First-principles data

Calculations on Ag2InRhF8 in P2 with r2SCAN+rVV10 yield a net moment of 0.00 μB/atom.
With DFT-r2SCAN, we obtain for LaThPS3 in Pc a density of 5.99 g/cm³ and a cohesive energy of 5.66 eV/atom.